DFT results

* Nb3Rh4In in Pmma: r2SCAN energy above hull (E$_{hull}$) 50 meV atom⁻¹, cohesive energy per atom 5.87 eV atom⁻¹, electronic density of states at the Fermi level N(E$_F$) 0.68 per eV per atom, bare electronic specific heat coefficient γ 12.88 mJ/(mol K²), volumetric mass density 10.52 g/cm³
* LaIrPdSn2 in P21/m: r2SCAN energy above hull (E$_{hull}$) 0.0 meV atom⁻¹, cohesive energy per atom 5.13 eV atom⁻¹, electronic density of states at the Fermi level N(E$_F$) 0.55 per eV per atom, bare electronic specific heat coefficient γ 6.45 mJ/(mol K²), volumetric mass density 9.99 g/cm³, formation enthalpy with spin-orbit coupling -0.785 eV atom⁻¹